trirutile magnesium tantalate, at 600 K / DFT-r2SCAN / lattice component of thermal conductivity (κl): 3.3 W/m-K / κL (isotopically pure): 3.3 W/m-K / lattice contribution to the thermal conductivity with 100 nm grains: 2.7 W/m-K / thermal diffusivity of the lattice: 0.98 mm²/s / isochoric heat capacity per unit volume: 3.34 MJ/(m³ K) / heat-capacity-weighted anharmonic linewidth (% of frequency): 7.8
wurtzite MnO in P63mc / r2SCAN+U / E_form: -1.97 eV/atom [experimental value: MnO (cubic, Fm-3m): formation enthalpy -385 kJ/mol, or -2 eV/atom (298 K)]
CuAsBr in R-3m / r2SCAN+rVV10 / nearest-neighbour bond length d(Cu–As): 2.27 Å / nearest-neighbour bond length d(Cu–Br): 2.42 Å
La2Ni4CuB4 in C2/m / DFT-r2SCAN / ε2 at 3 eV excluding the intraband (Drude) term: 15 / ε2 at 5 eV excluding the intraband (Drude) term: 7.5
KO3At in R3c / optB88-vdW (remark: doubtful: it includes the strain energy of another functional's geometry) / E_form: -1.23 eV/atom
Rb2SrSnTe4 in I-42m / HSE12s / wavenumber of the lowest-lying optical phonon at the Brillouin zone centre (negative if imaginary): 47.08 cm^-1
amorphous 52.8HfO$_2$·13.8Al$_2$O$_3$·11.9La$_2$O$_3$·21.4ZrO$_2$ / r2SCAN+rVV10 (remark: a learned potential made the glass) / Cahill-Pohl minimum thermal conductivity at room temperature: 0.96 W/m-K / high-T Cahill-Watson-Pohl minimum thermal conductivity: 1.1 W/m-K / longitudinal sound velocity vl: 5.20 km/s / vT: 2.70 km/s
monoclinic zirconium dioxide / DFT-PBE / B0: 187 GPa [experimental value: bulk modulus 210 GPa (ZrO2 type, 7-coordinated)]
arsenic in P-3m1 / r2SCAN+rVV10 / ε2 at 3 eV excluding the intraband (Drude) term: 11 / ε2 at 5 eV excluding the intraband (Drude) term: 12
GaAs/MgS heterojunction grown on In0.3125Ga0.6875As(110) / HSE06 + spin-orbit coupling / hole barrier from the first layer into the second layer: 2.57 eV / calculated bandgap of the first layer: 0.852 eV / calculated bandgap of the second layer: 4.22 eV
manganese selenide (Mn2Se3) in R-3 / DFT-PBEsol / calculated density: 6.541 g/cm3 / avg. NN distance rNN: 2.440 Å / cell length a: 6.106 Å / c lattice constant: 16.36 Å / mean bond length between the Se site and its 4 nearest neighbours: 2.441 Å
La5Pd5Ag2 intermetallic in C2/m / DFT-r2SCAN / mean atomic volume: 24.8 Å³/atom